Calculated properties

According to DFT-r2SCAN, Sn2(SO4)3 (P-1, no. 2) has a 45 component of the elastic stiffness tensor in Voigt notation of -2.8 GPa, a 46 component of the elastic stiffness tensor in Voigt notation of -1.4 GPa and a 56 component of the elastic stiffness tensor in Voigt notation of 1.4 GPa.
According to r2SCAN + SOC, C8H9NO6 (P-1, no. 2) has a SOC-corrected r2SCAN band gap of 3.04 eV.